Computed values

Within GGA-PBEsol, the nitrogen interstitial in Ba2Pd9Sb3 (C2/c, monoclinic) is found to have a N–host binding energy for a single guest atom of -1.54 eV, an effective volume of one added nitrogen atom of 2.8 Å3 and a change in total magnetic moment of the cell on adding one N atom of 0.00 Bohr magnetons.